At the r2SCAN with HSE06 band edges level, the Zr5Si3/ZnSe(001) interface (remark: this method failed a lab check: a barrier's change between two contacts on one III–V crystal; this method failed a lab check: a barrier's change between two nitrides or other such compounds on Si or Ge) shows a Schottky barrier height for electrons of 0.86 eV and a Schottky barrier height for holes of 1.43 eV.
At the r2SCAN+rVV10 with HSE06 band edges level, a Mo(110)/Al2O3(11−20) (corundum structure) stack shows a Schottky barrier height for electrons of 3.07 eV.
According to r2SCAN with HSE06 band edges, the NbAu2/CdS(0001) interface (remark: this method failed its lab check) has a Schottky barrier height for electrons of -0.23 eV and a Schottky barrier height for holes of 2.39 eV.
At the r2SCAN with HSE06 band edges level, the ZrN/GaAs(110) interface (remark: this method failed a lab check: a barrier's change between two contacts on one III–V crystal; this method failed a lab check: a barrier's change between two nitrides or other such compounds on Si or Ge) shows a Schottky barrier height for electrons of 0.67 eV and a Schottky barrier height for holes of 0.56 eV. Measurements on ZrN on GaAs find a Schottky barrier for electrons of 0.92 eV (n-type, after 900 C 10 s anneal, I-V).
According to r2SCAN with hybrid band edges, an a-Sc0.7Al0.3O1.29N0.14/GaN gate stack (remark: a learned potential made the glass; this method failed a lab check: barrier for electrons) has a ΔEc (barrier for electrons) of 1.719 eV.
According to r2SCAN+rVV10 with HSE06 band edges, the Fe(100) [Im-3m]/LaYO3(100) [Pnma] interface (remark: this method failed a lab check: a barrier's change between two metals on one substrate) has a Schottky barrier height for electrons of 2.21 eV and a Schottky barrier height for holes of 4.14 eV.
At the r2SCAN with hybrid band edges level, amorphous Lu0.8Ti0.2O1.6 on Si (remark: a learned potential made the glass; this method failed its lab check) shows a ΔEc (barrier for electrons) of 1.556 eV and a ΔEv (barrier for holes) of 2.899 eV.
According to r2SCAN with hybrid band edges, amorphous Nb0.6Hf0.4O1.4N0.6 on GaN (remark: a learned potential made the glass; this method failed a lab check: barrier for electrons) has a ΔEc (barrier for electrons) of 0.327 eV.
According to r2SCAN with hybrid band edges, an a-Tm0.8Ta0.2O1.7/4H-SiC gate stack (remark: a learned potential made the glass; this method failed a lab check: barrier for electrons; 4f levels left out) has a ΔEc (barrier for electrons) of 0.393 eV.
According to r2SCAN+rVV10 with HSE06 band edges, the ZrNi3(0001) [P63/mmc]/CuAlS2(103) [I-42d] interface (remark: this method failed a lab check: a barrier's change between two metals on one substrate) has a Schottky barrier height for electrons of 1.66 eV and a Schottky barrier height for holes of 1.48 eV.
According to r2SCAN+rVV10 with HSE06 band edges, Fm-3m Au(100) on P63/mmc Na3Sb(0001), fit 3 (remark: this method failed a lab check: a barrier's change between two metals on one substrate) has a Schottky barrier height for electrons of 0.233 eV and a Schottky barrier height for holes of 0.655 eV.
According to r2SCAN+rVV10 with HSE06 band edges, a Ba(110)/CaF2(111) (fluorite structure) stack has a Schottky barrier height for electrons of 1.49 eV.
At the r2SCAN+rVV10 with HSE06 band edges level, the V2GaC(0001) [P63/mmc]/Si3N4(0001) [P63/m] interface, fit 2 (remark: this method failed a lab check: a barrier's change between two metals on one substrate) shows a Schottky barrier height for electrons of 3.57 eV and a Schottky barrier height for holes of 2.22 eV.
According to r2SCAN+rVV10 with HSE06 band edges, P63/mmc Ti(0001) on P63/mmc AgAlO2(11-20) (remark: this method failed a lab check: a barrier's change between two metals on one substrate) has a Schottky barrier height for electrons of 0.496 eV and a Schottky barrier height for holes of 2.38 eV.
At the r2SCAN+rVV10 with HSE06 band edges level, the PdSb2(110) [Pa-3]/AgInS2(101) [I-42d] interface (remark: this method failed a lab check: a barrier's change between two metals on one substrate) shows a Schottky barrier height for electrons of 0.36 eV and a Schottky barrier height for holes of 1.10 eV.